{"formula": "hexagonal boron nitride", "case": "Al_i diffusion, singly positive", "xc": "HSE06", "remark": "this method missed its lab check", "migration barrier (within the (0 0 1) plane) [eV]": 0.20}
{"formula": "CuTlF3", "sg": "I4/mcm", "xc": "r2SCAN+U", "formation energy [eV per atom]": -1.94}
{"formula": "PdK2Br2Cl2", "sg": "Cmmm", "xc": "r2SCAN+rVV10", "volume [Å³ per atom]": 29.9}
{"formula": "C11H11FN2O", "sg": "P21", "xc": "r2SCAN+rVV10", "mean Bader charge (C) [e]": 0.28, "mean Bader charge (H) [e]": 0.13, "mean Bader charge (O) [e]": -1.20, "mean Bader charge (N) [e]": -1.32, "mean Bader charge (F) [e]": -0.70}
{"formula": "Eu2Sr2P2O", "sg": "I4/mmm", "xc": "r2SCAN+rVV10", "absorption of a small sphere in water (400 to 700 nm) [μm²/μm³]": 6.6, "absorption of a small sphere in water (700 to 1350 nm) [μm²/μm³]": 6.0}
{"formula": "NaP15", "sg": "P-1", "xc": "r2SCAN+SOC", "undoped Seebeck coefficient with scattering by density of states (900 K) [μV/K]": -701}
{"formula": "C5H12N2S", "sg": "C2/c", "xc": "r2SCAN+rVV10", "mean Bader charge (C) [e]": 0.41, "mean Bader charge (H) [e]": 0.05, "mean Bader charge (N) [e]": -1.25, "mean Bader charge (S) [e]": -0.13}
{"formula": "Pm-3m PrCd(111)/Pn-3m SiC2N4(111)", "xc": "r2SCAN+rVV10", "remark": "this method failed a lab check: work of separation", "work of separation [J/m²]": 1.50}
{"formula": "hilgardite-type Eu2B5O9Cl", "xc": "r2SCAN", "electron effective mass [electron masses]": 0.63}
{"formula": "Cr2ScN2", "sg": "R-3m", "xc": "r2SCAN", "shear modulus [GPa]": 122, "Young's modulus [GPa]": 291}
{"formula": "a-La2O3-ZrO2 (molar ratio 52.7:47.3)", "xc": "r2SCAN+rVV10", "remark": "a learned potential made the glass", "density [g/cm³]": 5.93}
{"formula": "NaMgGaS3O12", "sg": "R3c", "xc": "r2SCAN", "hole mass (in the ab plane) [m_e]": 1.8, "hole mass (along c) [m_e]": 8.3}
{"formula": "Ba2CaB2O6", "sg": "C2/m", "case": "(11-2)-oriented surface, top layer O, then O and Ba", "xc": "r2SCAN", "surface energy [J/m²]": 0.58}
{"formula": "AgRbTe", "sg": "P63/mmc", "xc": "r2SCAN", "formation energy [eV per atom]": -0.78}
{"formula": "Zr2HfN4", "sg": "Cmcm", "xc": "r2SCAN+SOC", "remark": "The undoped crystal's own electrons and holes change the coefficient by 10 μV/K or more up to 10¹⁸ per cm³ at 300 K, up to 10¹⁹ at 600 K and up to 10²⁰ at 900 K, and the second set's often at heavier doping and lower temperature too. Those values, of which some even have their sign reversed, hang on the gap, and on giving electrons and holes the same relaxation time. r2SCAN usually makes a gap too narrow. HSE06 gives these bands a gap of 0.71 eV", "undoped Seebeck coefficient (300 K) [μV/K]": -171, "undoped Seebeck coefficient (600 K) [μV/K]": -82, "undoped Seebeck coefficient (900 K) [μV/K]": -53}
{"formula": "Ca2Ta2O7 (calcium pyrotantalate)", "sg": "Fd-3m", "xc": "r2SCAN", "mean static permittivity": 50.8, "mean polar phonon [meV]": 78, "mean phonon [meV]": 43, "experimental value": "Ca2Ta2O7 (monoclinic weberite polytype): static permittivity = 22.6 (ceramic, microwave frequency, corrected for porosity)"}
{"formula": "Sc6BiSe5", "sg": "C2/m", "xc": "r2SCAN", "elastic constant (C44) [GPa]": 62.7, "elastic constant (C55) [GPa]": 64.0, "elastic constant (C66) [GPa]": 44.7, "elastic constant (C15) [GPa]": -25.4, "elastic constant (C25) [GPa]": 25.4, "elastic constant (C35) [GPa]": 0.1}
{"formula": "AlAuHf4N2", "sg": "P-6m2", "xc": "r2SCAN", "interband ε2 (3 eV)": 14, "interband ε2 (5 eV)": 5.7}
{"formula": "BiAu4Ca", "sg": "F-43m", "xc": "r2SCAN", "formation energy [eV per atom]": -0.43}
{"formula": "Ag2HgSiTe4", "sg": "Pmn21", "xc": "r2SCAN", "formation energy [eV per atom]": -0.14}
{"formula": "In4As2PSb", "sg": "I-4", "case": "+2% biaxial strain in the (001) plane", "xc": "PET-MAD-S 1.6 (machine-learned potential)", "energy relative to the unstrained cell [meV/atom]": 4.773, "mean in-plane stress, positive in tension [GPa]": 1.308}
{"formula": "NiS3O9", "sg": "Cc", "xc": "r2SCAN+U", "energy above hull [meV/atom]": 43, "density [g/cm³]": 2.75}
{"formula": "SrZrAs2O8", "sg": "P-3m1", "xc": "r2SCAN", "mean Bader charge (Sr) [e]": 1.71, "mean Bader charge (Zr) [e]": 2.79, "mean Bader charge (As) [e]": 2.89, "mean Bader charge (O) [e]": -1.28}
{"formula": "K2Mg(SeO4)2·6H2O", "sg": "P21/c", "xc": "r2SCAN+SOC", "r2SCAN gap with the coupling [eV]": 4.95}